DFT results

orthorhombic C₄H₄CuN₃O₃ in Pnma by r²SCAN+rVV10 => field gradient Vzz (Cu) -6.17 ×10²¹ V/m², field gradient's asymmetry (Cu) 0.73, quadrupole coupling size (Cu) 32.8 MHz, highest NQR line (Cu) 17.8 MHz
monoclinic Ba₃SnP₃ in P2₁/c by r²SCAN+rVV10 shifted to the HSE06 gap => refractive index at 589 nm (at 37° from a) 2.58, refractive index at 589 nm (along b) 3.58, refractive index at 589 nm (at 13° from c) 3.87
cubic NaAg₃ZrS₄ in P4̄3m by r²SCAN+rVV10 => volume 24.8 Å³/atom
Bi2O2S in P-3m1, electrons by r²SCAN + SOC => highest power factor over relaxation time (300 K) 28 ×10¹⁰ W/(m K² s), highest power factor over relaxation time (600 K) 80 ×10¹⁰ W/(m K² s), highest power factor over relaxation time (900 K) 120 ×10¹⁰ W/(m K² s)
orthorhombic Sr₃AlP₃ in Cmce by r²SCAN+rVV10 and r²SCAN => electron Frohlich coupling 1.22, electron polaron binding 41 meV, electron polaron mass 0.75 m_e, hole Frohlich coupling 1.65, hole polaron binding 56 meV
trigonal Zr₆N in P3̄1m by phonons alone in r²SCAN, at 300 K => mean free path of electrons at 300 K in r2SCAN, with any correction for spin-orbit coupling 3.5 nm, phonon-limited resistivity at 300 K 89.82 μΩ cm
LaPuO5 in C2/c by DFT (r2SCAN) => volume 16.8 Å³/atom
hexagonal Ti₅Sn₃Se in P6₃/mcm by DFT (r2SCAN) => unscreened plasma energy of free electrons 2.18 eV, least unscreened plasma energy over polarisations 1.93 eV, lowest plasmon 17.28 eV, sunlight absorbed by an opaque piece 47 %, daylight through a 10 nm film 28 %, width of hyperbolic range 0.00 eV
AgZn2AlSe4 in I-42m, Zn on Ag's site, in the growth that favours it most by r²SCAN with HSE06 band edges => formation energy with Fermi level in mid gap 0.19 eV
VCr3Mn4 in Pmmm by DFT (r2SCAN) (remark: may be wrong, to judge by measurements) => Curie temperature 2560 K, mean field temperature 3240 K, Curie Weiss temperature -4690 K, magnon bandwidth 907 meV
InAs, As-site S, in the growth that favours it most by r²SCAN+rVV10 with HSE06 band edges (remark: further charges may be stable) => formation energy with Fermi level at valence band top (charge +1) -0.34 eV, formation energy with Fermi level at valence band top (charge 0) 0.08 eV
V2O2(CN2) in P-3m1 by DFT (r2SCAN) => magnetisation 0.66 T
monoclinic Ca₂BiScO₆ in P2₁/c, at 300 K by DFT (r2SCAN) => cubic forces at classical thermal displacements percent of harmonic 16, four phonon percent of heat carrying phonons scattering 13, tunnelling percent of conductivity 13
K2SnP2 in Ibam, interstitial Br by the study of a defect in DD-RSH-CAM (with r²SCAN+rVV10's lattice and size correction) => defect's donor level by DD-RSH-CAM, below the conduction-band bottom 1.30 eV, defect's acceptor level by DD-RSH-CAM, above the valence-band top 1.65 eV, defect's deepest level by DD-RSH-CAM, from the nearer band edge 1.30 eV
monoclinic La₂PdAl₂(110) surface in C2/m, 8.4 Å film by r²SCAN+SOC (remark: doubtful: it includes the strain energy of another functional's geometry) => surface energy 1.06 J/m2
orthorhombic K₂NaAlBi₂ in Ibam by r²SCAN+rVV10 => energy above hull 0.0 meV/atom, cohesive energy 2.46 eV/atom, density 4.50 g/cm³, formation energy with spin-orbit coupling -0.472 eV/atom
Mg3Mn2Ge2Te7 in P3m1 by hybrid DFT (HSE06) => calculated band gap 1.71 eV
AlSe in P63mc, on the lattice of GaSe by r²SCAN+D3(BJ) => calculated band gap 1.32 eV
orthorhombic SrYAgSe₂S in Cmcm, electrons in the conduction band by HSE06 + SOC => highest power factor over relaxation time (300 K) 3.7 ×10¹⁰ W/(m K² s), highest power factor over relaxation time (600 K) 11 ×10¹⁰ W/(m K² s), highest power factor over relaxation time (900 K) 21 ×10¹⁰ W/(m K² s)
monoclinic Pd₅Sn in C2/m, +3% biaxial strain in the (010) plane, other dimensions held by DFT (r2SCAN) => lowest optical phonon at the zone centre (negative if imaginary) 82.97 cm⁻¹
tetragonal NaZn₂GaSe₄(001) surface in I4̄2m by r²SCAN+rVV10 => surface energy 0.57 J/m2
tetragonal CuAlGeSe₄ in I4̄ by DFT (r2SCAN) => elastic constant (C11) 68.3 GPa, elastic constant (C12) 31.8 GPa, elastic constant (C13) 34.3 GPa, elastic constant (C33) 70.7 GPa, elastic constant (C44) 37.3 GPa, elastic constant (C66) 39.6 GPa
cubic Sr₂RuBiO₆ in Fm3̄m by MACE-MPA-0 (machine-learned potential) => lowest optical phonon at the zone centre (negative if imaginary) -194.2 cm⁻¹
a-Al₀.₇₅Mg₀.₁₉Si₀.₀₆O₁.₄₃₅ by a learned potential => density 2.864 g/cm³, number density 84.838 atoms/nm³, mean coordination of the cations 4.426